{"formula": "orthorhombic Sn5La", "sg": "Pmma", "xc": "r²SCAN+rVV10", "net magnetic moment [μB/formula unit]": 0.00}
{"formula": "orthorhombic BeCu2F6", "sg": "Pnma", "xc": "PBEsol", "net moment per formula unit [μB]": 0.00}
{"formula": "NiIn2", "sg": "Fm-3m", "xc": "r2SCAN", "total spin moment [μB per formula unit]": 0.00}
{"formula": "tetragonal Au5Ti3", "sg": "P4/mmm", "xc": "r2SCAN", "net moment [μB/formula unit]": 1.3}
{"formula": "trigonal Cu4Co3Ta3", "sg": "P3m1", "xc": "optPBE-vdW", "remark": "another spin order may be lower", "total spin moment [μB/formula unit]": 4.43}
{"formula": "cubic chromium diselenide (CrSe2)", "sg": "Pa-3", "xc": "PBE", "remark": "another spin order may be lower", "net moment per formula unit [μB]": 2.14}
{"formula": "ZnIn2TeS3", "sg": "P2/m", "xc": "r²SCAN+rVV10", "total spin moment [μB per formula unit]": 0.00}
{"formula": "cubic AlRuSc2", "sg": "Fm-3m", "xc": "r2SCAN", "net moment per formula unit [μB]": 0.00}
{"formula": "tetragonal Sr3Fe2O7H2", "sg": "I4/mmm", "xc": "PBE", "total magnetic moment [μB per formula unit]": 0.00}
{"formula": "orthorhombic manganese diselenide (MnSe2)", "sg": "Pnma", "xc": "PBEsol", "net moment [μB/formula unit]": 0.00}
{"formula": "cubic SnAu2Mn", "sg": "Fm-3m", "xc": "MS1", "magnetic moment [μB/formula unit]": 4.34}
{"formula": "monoclinic W2Cu9Rb9S13", "sg": "P2_1", "xc": "r2SCAN", "magnetic moment [μB/formula unit]": 0.00}
{"formula": "monoclinic MgCa4O5", "sg": "C2/m", "xc": "r²SCAN+U", "total spin moment [μB/formula unit]": 0.00}
{"formula": "BiSiAsO5", "sg": "P21", "xc": "r2SCAN", "total spin moment [μB/formula unit]": 0.00}
{"formula": "trigonal HgCu2Rb3Cl9", "sg": "P-3m1", "xc": "r²SCAN+rVV10", "magnetic moment [μB/formula unit]": 0.00}
{"formula": "beta-tin selenide", "xc": "r²SCAN+rVV10", "magnetic moment per formula unit [μB]": 0.00}